We ran r²SCAN on orthorhombic Ba2CoNiN2 [Pmmm] and found that its total spin moment is 0.00 μB/formula unit.
We ran r²SCAN on tetragonal Ti2Fe2In [P4/mbm] (remark: doubtful; another spin order may be lower) and found that its total spin moment is 2.97 μB/formula unit.
When AgCuCoSn [F-43m] is calculated with PBE (remark: another spin order may be lower), the total spin moment is 0.88 μB/formula unit.
We ran r2SCAN+rVV10 on rhombohedral Hg3Ge [R-3m] and found that its total spin moment is 0.00 μB/formula unit.
When NaLiTe [Pnma] is calculated with vdW-DF-cx, the total spin moment is 0.00 μB/formula unit.
We ran r²SCAN on trigonal Li3Pd2Ga4 [P-3m1] and found that its total spin moment is 0.00 μB/formula unit.
We ran r²SCAN on orthorhombic MgB2O4 [Pbcn] and found that its total spin moment is 0.00 μB/formula unit.
We ran r2SCANh on Ce3Zr5O16 [C222] and found that its total spin moment is 0.00 μB/formula unit.
We ran r²SCAN on orthorhombic ZnHfN [Pmma] and found that its total spin moment is 0.00 μB/formula unit.
When rhombohedral Li2CaMo2N4 [R-3m] is calculated with r²SCAN, the total spin moment is 0.00 μB/formula unit.
We ran LDA on orthorhombic CrIr5 [Cmmm] and found that its total spin moment is 0.76 μB/formula unit.
We ran r²SCAN on orthorhombic RhGeAs [Pmn2_1] and found that its total spin moment is 0.00 μB/formula unit.